Computed values

Electrons in KLiYF5 in P21/c was studied in r²SCAN + spin-orbit coupling, where its maximum power factor divided by relaxation time at 300 K equals 3.3 ×10¹⁰ W/(m K² s), its maximum power factor divided by relaxation time at 600 K equals 9.4 ×10¹⁰ W/(m K² s) and its maximum power factor divided by relaxation time at 900 K equals 15 ×10¹⁰ W/(m K² s). N-type carriers in rhombohedral BiSbTe$_2$S in R3m, rhombohedral was studied in r²SCAN + spin-orbit coupling (remark: The undoped crystal's own electrons and holes change the coefficient by 10 μV/K or more up to 10¹⁸ per cm³ at 300 K, up to 10¹⁹ at 600 K and up to 10¹⁹ at 900 K, and the second set's often at heavier doping and lower temperature too. Those values hang on the gap, and on giving electrons and holes the same relaxation time. r2SCAN usually makes a gap too narrow. HSE06 gives these bands a gap of 0.05 eV), where its maximum power factor divided by relaxation time at 900 K equals 23 ×10¹⁰ W/(m K² s).